Calculated properties

| Crystal | Symmetry | Case | Method | Cubic anharmonicity of the forces at classical thermal amplitudes as a percentage of the harmonic term | Percent 4-phonon contribution to τ⁻¹ of heat-carrying phonons | Percentage of lattice thermal conductivity from wave-like tunnelling |
|---|---|---|---|---|---|---|
| ScSiSe₃ | R-3 | at 300 K | r²SCAN+rVV10 | 17 | 5 | 2 |
| tungstenite (WS₂) | P6₃/mmc | at 600 K | r²SCAN+rVV10 | 16 | 10 | 0.00 |
| BaSbAsO₆ | P312 | at 600 K | r²SCAN | 17 | 10 | 7 |
| stannite GaZn₂CuS₄ | - | at 600 K | r²SCAN | 28 | 25 | 4 |
| LiNbO3-type OsLiO₃ | - | at 600 K | r²SCAN | 23 | 15 | 7 |
| ScFeBa₂O₆ | Fm-3m | at 600 K | r²SCAN+U | 21 | 11 | 11 |
| Ga₅As₃Se₃ | Pmm2 | at 300 K | r²SCAN+rVV10 | 17 | 14 | 1 |
| Cr₂ZnBaO₈ | R-3 | at 300 K | r²SCAN | 14 | 12 | 16 |